## Nb$_2$SeI$_6$ (Cc, no. 9)
r²SCAN+rVV10 results
cell volume V: 1315 Å³
number of formula units Z: 4
volume per atom: 36.53 Å³

## Ba2Ag4O3 (Immm)
r2SCAN meta-GGA results
unit cell volume (36 atoms): 662.4 Å³

## YAu$_2$ intermetallic (I4/mmm, no. 139)
r2SCAN meta-GGA results
cell volume V (Z = 2): 125.2 Å³

## Rb$_2$O (rubidium oxide) (R-3m, no. 166)
GGA-PBEsol results
cell volume (hexagonal axes, 18 atoms): 567.1 Å³